Within PBEsol+DMFT, ScCu7O12 in Im-3 is found to have an electronic specific heat coefficient of 26.06 mJ/(mol K²). CoSnNb2O8 in C2/m was studied in a learned potential, harmonic, at constant volume, without any electrons' part, on a structure that the potential relaxed and DFT didn't, where its harmonic heat capacity at 298 K by a learned potential equals 223 J/(mol K). Within DFT-r2SCAN, MgMnCo in P4mm is found to have a distance to the convex hull of 120 meV/atom, a crystal binding energy relative to isolated atoms of 3.23 eV/atom, a N(E_F) of 0.53 per eV per atom, a Sommerfeld parameter γ from the bare DOS at E_F of 3.75 mJ/(mol K²) and a density of 5.22 g/cm^3. Within PET-MAD, harmonic, at constant volume, on a structure that the potential relaxed and DFT didn't, LaCuSiTe4 in P4/nbm is found to have a harmonic heat capacity at 298 K by a learned potential of 166.6 J/(mol K). BaPdSn in P63/mmc was studied in PBEsol+DMFT, where its electronic specific heat coefficient equals 6.576 mJ/(mol K²). Nb2CrB2 in P4/mbm was studied in DFT-r2SCAN, where its distance to the convex hull equals 23 meV/atom, its crystal binding energy relative to isolated atoms equals 6.40 eV/atom, its N(E_F) equals 0.27 per eV per atom, its Sommerfeld parameter γ from the bare DOS at E_F equals 3.20 mJ/(mol K²) and its density equals 7.54 g/cm^3. Within PBEsol+DMFT, Co2CrSe4 in P-42m is found to have an electronic specific heat coefficient of 63.854 mJ/(mol K²). Within DFT-r2SCAN, Sr2Pt7O18 in P-1 is found to have a distance to the convex hull of 0.0 meV/atom, a crystal binding energy relative to isolated atoms of 4.52 eV/atom, a N(E_F) of 0.18 per eV per atom, a Sommerfeld parameter γ from the bare DOS at E_F of 11.1 mJ/(mol K²), a density of 9.60 g/cm^3 and a formation enthalpy with spin-orbit coupling of -1.041 eV/atom. Within DFT-r2SCAN, CaPdCu4 in F-43m is found to have a distance to the convex hull of 44 meV/atom, a crystal binding energy relative to isolated atoms of 3.83 eV/atom, a N(E_F) of 0.26 per eV per atom, a Sommerfeld parameter γ from the bare DOS at E_F of 3.66 mJ/(mol K²) and a density of 7.70 g/cm^3. Nb4RuIr3 in Pmmm was studied in DFT-r2SCAN, where its distance to the convex hull equals 60 meV/atom, its crystal binding energy relative to isolated atoms equals 7.15 eV/atom, its N(E_F) equals 0.83 per eV per atom, its Sommerfeld parameter γ from the bare DOS at E_F equals 15.60 mJ/(mol K²), its density equals 13.75 g/cm^3 and its formation enthalpy with spin-orbit coupling equals -0.476 eV/atom. Within DFT-r2SCAN, doubly substituted Ni3In (Ni → Pt at 2 of 18 Ni sites, In → Al at 2 of 6 In sites) is found to have a relative formation volume of -10.2 %, an enthalpy of formation of -0.212 eV/atom and an energy above the convex hull of competing phases of 0.081 eV/atom. ordered Ga0.4Al0.6P in C2 was studied in DFT-r2SCAN, where its softest optical mode frequency at q = 0 (negative if unstable) equals 125.0 cm⁻¹, its mean linear expansion coefficient α at 300 K equals 3.887 ×10⁻⁶ K⁻¹, its thermodynamic Grüneisen parameter γ_th at 300 K equals 0.617, its C_p(300 K) equals 41.96 J/(mol K) and its standard entropy at 298.15 K equals 44.42 J/(mol K).